DFT results

At the r²SCAN level, Fr3Sr2F7 (space group I4/mmm) shows a unit cell volume of 565.7 Å³ and a number of atoms in the cell of 24.
According to r²SCAN, Ge (space group F4̄3m) has a unit cell volume of 1422 Å³, a number of atoms in the cell of 60 and a volume per atom of 23.70 Å³.
At the HSE06 level, ZrCuNaS₃ (space group Cmcm) shows a unit cell volume of 473.0 Å³, a number of atoms in the cell of 24 and a volume per atom of 19.71 Å³.
At the r2SCAN+rVV10 level, Mg₂La₃Sb₆ (space group C2/m) shows a unit cell volume (44 atoms) of 1308 Å³.
According to r2SCAN+D3(BJ), CdMg₃O₄ (space group Pmmm) has a unit cell volume of 82.09 Å³ and a number of atoms in the cell of 8.
According to r²SCAN, Ce4CuO9 (space group Fmmm) has a unit cell volume of 1464 Å³, a number of formula units Z of 8 and a volume per atom of 13.07 Å³.
At the SevenNet-l3i5 (machine-learned potential) level, ScIn3Se6 (space group R3) shows a unit cell volume (hexagonal axes, Z = 3) of 789.7 Å³.
According to r²SCAN, RuSi₂P₄ (space group Cm) has a unit cell volume (Z = 2) of 229.0 Å³.